Calculated properties

| crystal | space group | case | theory | lowest optical-branch frequency at the BZ center (negative for an imaginary mode) [cm^-1] |
|---|---|---|---|---|
| hcp metallic silver | - | [0001], [11-20] shear strain component = +6.75% | HSE | 62.65 |
| Cd<sub>4</sub>Co | I4/m | (001) biaxial strain, ε = +0.75% | PET-OMat-S (machine-learned potential) | 41.72 |